Simulation summary

LaAg3Ga2 (C2/m) / r²SCAN / La 5d PDOS per atom integrated over occupied states 2.1 / occupied La 5d band centre relative to E_F -2.00 eV / La 4f PDOS per atom integrated over occupied states 0.1 / occupied La 4f band centre relative to E_F -1.51 eV / Ag 4d PDOS per atom integrated over occupied states 9.8 / occupied Ag 4d band centre relative to E_F -5.02 eV